DFT results

Crystal; Space group; Theory; Result
Au2TeBr6; R-3; hybrid DFT (HSE06); theoretical smallest valence-to-conduction band separation at the same k-point 2.33 eV
CsAc3SbAsTe2; P2/m, #10; hybrid DFT (HSE06); "theoretical smallest valence-to-conduction band separation at the same k-point 0.98 eV; theoretical SOC-corrected band gap 0.72 eV"
CsCeCo2Cl8; R-3, #148; hybrid DFT (HSE06); theoretical smallest valence-to-conduction band separation at the same k-point 4.27 eV
RuCl2F; Immm; hybrid DFT (HSE06); theoretical smallest valence-to-conduction band separation at the same k-point 1.89 eV
YbSiBr6; R-3, #148; r2SCAN+rVV10; theoretical smallest valence-to-conduction band separation at the same k-point 0.17 eV
CeAc2UO8; P2/m; DFT (r2SCAN); "theoretical smallest valence-to-conduction band separation at the same k-point 1.97 eV; theoretical SOC-corrected band gap 1.69 eV"
Eu7H12Br2; P-6, #174; hybrid DFT (HSE06); theoretical smallest valence-to-conduction band separation at the same k-point 2.39 eV
Ba2MgIrO6; P-3m1, #164; hybrid DFT (HSE06); theoretical smallest valence-to-conduction band separation at the same k-point 1.88 eV
YAlWO6; P-31c; hybrid DFT (HSE06); "theoretical smallest valence-to-conduction band separation at the same k-point 4.67 eV; theoretical SOC-corrected band gap 4.54 eV; theoretical spin-orbit-corrected direct band-gap energy 4.55 eV"
Pu2NCl3; Iba2, #45; r2SCAN+U; "theoretical smallest valence-to-conduction band separation at the same k-point 1.53 eV; theoretical SOC-corrected band gap 1.34 eV"
CaCu2V2O8; P21/c, #14; hybrid DFT (HSE06); theoretical smallest valence-to-conduction band separation at the same k-point 3.49 eV
RaSr2F6; I4/mmm, #139; hybrid DFT (HSE06); "theoretical smallest valence-to-conduction band separation at the same k-point 8.24 eV; theoretical SOC-corrected band gap 7.77 eV; theoretical spin-orbit-corrected direct band-gap energy 8.05 eV"